{"formula": "LaRh3In3", "sg": "I4/mmm, no. 139", "xc": "r²SCAN", "density ρ [g/cc]": 9.19, "cohesive energy [eV/atom]": 4.54, "N(EF) [per eV per atom]": 0.46}
{"formula": "Sc2GaAl", "sg": "Cmcm", "xc": "r²SCAN", "density ρ [g/cc]": 3.98, "cohesive energy [eV/atom]": 4.12, "N(EF) [per eV per atom]": 0.633}
{"formula": "jacobsite (Mn ferrite)", "xc": "r²SCAN", "density ρ [g/cc]": 5.06, "energy above the lowest-energy combination of other phases [meV/atom]": -1, "cohesive energy [eV/atom]": 5.21, "N(EF) [per eV per atom]": 0.03, "observed": "density 4.87 g/cm³ (spinel, X-ray density)"}
{"formula": "Y2C2I", "sg": "C2/m, no. 12", "xc": "r²SCAN+rVV10", "density ρ [g/cc]": 5.31, "energy above the lowest-energy combination of other phases [meV/atom]": 18, "cohesive energy [eV/atom]": 5.94, "N(EF) [per eV per atom]": 0.31}
{"formula": "MgCrVO4", "sg": "Imma", "xc": "r²SCAN+U", "density ρ [g/cc]": 4.31, "energy above the lowest-energy combination of other phases [meV/atom]": 5}
{"formula": "K2PdSe2", "sg": "Immm, no. 71", "xc": "optB86b-vdW", "density ρ [g/cc]": 4.27, "energy above the lowest-energy combination of other phases [meV/atom]": -60}
{"formula": "IrAsSe", "sg": "Pmn2_1, no. 31", "xc": "r²SCAN", "density ρ [g/cc]": 10.42, "energy above the lowest-energy combination of other phases [meV/atom]": 27, "cohesive energy [eV/atom]": 4.76, "observed": "IrAsSe (pyrite-type derivative): density 10.97 g/cm³ (298 K, X-ray density)"}
{"formula": "TbAu2Ga7", "sg": "I4/mmm, no. 139", "xc": "r²SCAN", "density ρ [g/cc]": 9.09, "energy above the lowest-energy combination of other phases [meV/atom]": 47, "N(EF) [per eV per atom]": 0.26}
{"formula": "BaBe2GaP3", "sg": "P42/mmc", "xc": "r²SCAN", "density ρ [g/cc]": 3.99, "energy above the lowest-energy combination of other phases [meV/atom]": 98, "cohesive energy [eV/atom]": 3.90}
{"formula": "Ti2W3CuC4", "sg": "P-6m2, no. 187", "xc": "r²SCAN", "density ρ [g/cc]": 11.32, "cohesive energy [eV/atom]": 7.12, "N(EF) [per eV per atom]": 0.597}
{"formula": "KLiS", "sg": "P4/nmm", "xc": "PBEsol", "density ρ [g/cc]": 2.057, "nearest-neighbor distance averaged over all atoms [Å]": 2.727, "lattice parameter a [Å]": 4.272, "c [Å]": 6.911, "average distance from the S site to its 4 nearest neighbors [Å]": 2.502, "observed": "a = 4.318, c = 6.962 Å (anti-PbFCl)"}
{"formula": "Na3Mn2Cl8", "sg": "C2/c", "xc": "r²SCAN+U", "density ρ [g/cc]": 2.51, "energy above the lowest-energy combination of other phases [meV/atom]": 38, "N(EF) [per eV per atom]": 0.13}
{"formula": "Y3Pd2Pt4In3", "sg": "I4/mmm, no. 139", "xc": "r²SCAN", "density ρ [g/cc]": 11.50, "energy above the lowest-energy combination of other phases [meV/atom]": 63, "cohesive energy [eV/atom]": 5.16, "N(EF) [per eV per atom]": 0.47}
{"formula": "RbKZrO3", "sg": "C2/m, no. 12", "xc": "r²SCAN+rVV10", "density ρ [g/cc]": 4.58, "energy above the lowest-energy combination of other phases [meV/atom]": 25, "cohesive energy [eV/atom]": 5.42}
{"formula": "arsenic(III) fluoride", "sg": "Pna2_1, no. 33", "xc": "r²SCAN+D4", "density ρ [g/cc]": 3.53, "energy above the lowest-energy combination of other phases [meV/atom]": -103}
{"formula": "lithium phosphide", "sg": "P6_3/mmc, no. 194", "xc": "LDA", "density ρ [g/cc]": 1.57, "observed": "density 1.44 g/cm³ (hexagonal, calculated from X-ray cell)"}